{"formula": "CaIn₆Ga₂", "sg": "C2/m, No. 12", "xc": "r²SCAN", "resistivity × MFP, worst axis [×10⁻¹⁶ Ω m²]": 22.4}
{"formula": "Mg₂FeTaN₄", "sg": "P2/m, No. 10", "xc": "SevenNet-0 (machine-learned potential)", "remark": "not the ground state", "mean atomic volume [Å^3/atom]": 10.4}
{"formula": "YScCSe", "sg": "P-3m1, No. 164", "xc": "r²SCAN", "V_zz(Y) [×10²¹ V/m²]": -0.07, "quadrupole asymmetry parameter for yttrium": 0.00, "V_zz(Sc) [×10²¹ V/m²]": 0.51, "quadrupole asymmetry parameter for scandium": 0.00, "absolute value of the nuclear quadrupole coupling constant of scandium [MHz]": 2.71, "frequency of the uppermost Sc NQR line [MHz]": 0.580}
{"formula": "VWAs₄", "sg": "Cm, No. 8", "xc": "r²SCAN", "average Bader charge of V [e]": 1.14, "average Bader charge of W [e]": 0.84, "average Bader charge of As [e]": -0.50}
{"formula": "Li₂Cd₃Br₈", "sg": "C2/m, No. 12", "xc": "r²SCAN+rVV10", "electron band mass [mₑ]": 0.33}
{"formula": "Hf₄Al₂CB", "sg": "P-3m1, No. 164", "xc": "LDA", "remark": "doubtful: it includes the strain energy of another functional's geometry", "E_f [eV/atom]": -0.55}
{"formula": "KCoRhCl₆", "sg": "C2, No. 5", "xc": "r²SCAN+U+rVV10", "cobalt site moment [μB]": 2.67}
{"formula": "Ca₂Ir₄GeP₃", "sg": "P-4m2, No. 115", "xc": "r²SCAN", "3p orbital population per P atom (occupied states)": 3.7, "mean energy of the filled phosphorus 3p states measured from the Fermi level [eV]": -5.39}
{"formula": "zinc monoselenide", "sg": "R3m, No. 160", "case": "T/K = 300", "xc": "r²SCAN", "lattice thermal conductivity along the a axis within a single 100 nm grain [W/(m·K)]": 7.3, "lattice thermal conductivity along the b axis within a single 100 nm grain [W/(m·K)]": 7.3, "grain-interior phonon thermal conductivity parallel to c at 100 nm grain size [W/(m·K)]": 6.1}
{"formula": "BaMnBr4", "sg": "I41/amd", "xc": "r²SCAN+U+rVV10", "energy above the hull (EAH) [meV/atom]": 90, "ρ [g/cm^3]": 3.71}
{"formula": "Rb₄Ni₃F₁₀", "sg": "I4/mmm, No. 139", "xc": "r²SCAN+U", "average Bader charge of Rb [e]": 0.90, "average Bader charge of Ni [e]": 1.49, "average Bader charge of F [e]": -0.81}
{"formula": "IrAl4Ge", "sg": "I41/amd", "case": "(101) surface, ending in 2 Al over Ir", "xc": "r²SCAN", "work function Φ [eV]": 4.14}
{"formula": "ErCuO2", "sg": "R-3m", "xc": "r²SCAN", "elastic shear modulus [GPa]": 38, "E [GPa]": 106}
{"formula": "orthorhombic gadolinium ferrite", "xc": "HSE06+D3", "single-crystal elastic constant C33 [GPa]": 317, "single-crystal elastic constant C44 [GPa]": 98.4, "single-crystal elastic constant C66 [GPa]": 123}
{"formula": "beta-tin difluoride", "xc": "r²SCAN", "electron mass parallel to the b-axis [mₑ]": 0.65, "electron effective mass along c [mₑ]": 0.76, "conduction-band effective mass along a [mₑ]": 0.79}
{"formula": "Co3OF5", "sg": "Pmn21", "xc": "r²SCAN+U shifted to the HSE06 gap", "long-wavelength refractive index": 1.81, "electronic contribution to the dielectric constant": 3.28, "real refractive index (589 nm)": 1.93, "zero-frequency electronic birefringence Δn(0)": 0.152, "birefringence at a wavelength of 589 nm": 0.244, "direct absorption onset at α = 1 μm⁻¹ [eV]": 2.68}
{"formula": "Sr₂Ni₂Ir", "sg": "Immm, No. 71", "xc": "r²SCAN", "400–700 nm absorption cross section per volume of a sphere in water in the small-particle limit [μm²/μm³]": 17, "700–1350 nm absorption cross section per volume of a sphere in water in the small-particle limit [μm²/μm³]": 5.3}
{"formula": "BaAu₂Sb₂", "sg": "P4/nmm, No. 129", "xc": "r²SCAN+rVV10", "Ba 5d partial density of states at the Fermi level per eV per Ba atom": 0.26, "Au 5d partial density of states at the Fermi level per eV per Au atom": 0.16, "Sb 5s partial density of states at the Fermi level per eV per Sb atom": 0.038, "Sb 5p partial density of states at the Fermi level per eV per Sb atom": 0.61}
{"formula": "Na3CeF8", "sg": "Pm-3m", "xc": "r²SCAN", "net magnetic moment μ [μ_B/atom]": 0.08}
{"formula": "BaFeSi4O10", "sg": "P4/ncc", "xc": "PBE0", "computed band gap [eV]": 5.15}
{"formula": "SrCa₂Pt₉", "sg": "C2/m, No. 12", "case": "substitutional Mg impurity at the Ca site (Mg_Ca), 1 out of 6", "xc": "BEEF-vdW", "DOS near E_F (about ±0.4 eV) [states/eV per atom]": 0.586}
{"formula": "Sc₆TcPd₅", "sg": "Cmmm, No. 65", "xc": "r²SCAN", "elastic shear modulus [GPa]": 40, "E [GPa]": 109}
{"formula": "(201)-oriented brannerite-type zinc metavanadate surface", "case": "terminated by O over O, from the bulk band edges", "xc": "HSE", "VBM depth below vacuum [eV]": 9.49}
{"formula": "CaCr(PO₄)₂", "sg": "P-3, No. 147", "xc": "r²SCAN+U shifted to the HSE06 gap", "long-wavelength refractive index": 2.10, "electronic contribution to the dielectric constant": 4.42, "real refractive index (589 nm)": 2.40, "zero-frequency electronic birefringence Δn(0)": 0.012, "birefringence at a wavelength of 589 nm": 0.224, "direct absorption onset at α = 1 μm⁻¹ [eV]": 1.98}